Within PBEsol, Mo7Rh3 [P3m1] is found to have a cell volume V of 149.1 Å³ and a number of formula units Z of 1.

SbTeI [C2/m, no. 12] was studied in r2SCAN+rVV10, where its cell volume V equals 428.4 Å³, its number of formula units Z equals 4 and its volume per atom equals 35.70 Å³.

Within HSE06, WFe4 [Fmmm, no. 69] is found to have a cell volume V (20 atoms) of 261.1 Å³.

PtOTe [P3m1, no. 156] was studied in r2SCAN+rVV10, where its cell volume V (Z = 1) equals 49.38 Å³.

Within SCAN, TaPt [P4/nmm, no. 129] is found to have a cell volume V (4 atoms) of 65.16 Å³.

Within r2SCAN, Ge11Si [Cm] is found to have a cell volume V of 541.5 Å³ and a number of formula units Z of 2.

Within r2SCAN+U, Na3Cr(AsO4)(CO3) [P21/m, no. 11] is found to have a cell volume V (26 atoms) of 323.2 Å³ and a volume per atom of 12.43 Å³.

Within PET-OMAD-S (machine-learned potential), In4PAs3 [Pm] is found to have a cell volume V of 220.1 Å³ and a number of atoms in the cell of 8.

MoHfCN [R3m, no. 160] was studied in PBE, where its cell volume V (hexagonal axes, 12 atoms) equals 134.4 Å³ and its volume per atom equals 11.20 Å³.

TiSn2PtTe8 [Cm, no. 8] was studied in r2SCAN+rVV10, where its cell volume V (24 atoms) equals 703.1 Å³ and its volume per atom equals 29.30 Å³.

La4Ni6Au2SiGe7 [I-42m] was studied in PBEsol, where its cell volume V equals 693.7 Å³ and its number of atoms in the cell equals 40.

Fe3Ni3Rh2 [Pmmm] was studied in r2SCAN, where its cell volume V (8 atoms) equals 96.88 Å³ and its volume per atom equals 12.11 Å³.

Within vdW-DF-cx, orthorhombic GeS [Pnma, no. 62] is found to have a cell volume V of 159.8 Å³ and a number of atoms in the cell of 8.

Within r2SCAN+rVV10, KOsO3 [R-3] is found to have a cell volume V (hexagonal axes, 30 atoms) of 438.3 Å³.

Within r2SCAN, Nd3CuAl5 [P-3m1, no. 164] is found to have a cell volume V of 374.4 Å³, a number of formula units Z of 2 and a volume per atom of 20.80 Å³.

AlSb [Pbam, no. 55] was studied in r2SCAN+rVV10, where its cell volume V (16 atoms) equals 476.2 Å³ and its volume per atom equals 29.76 Å³.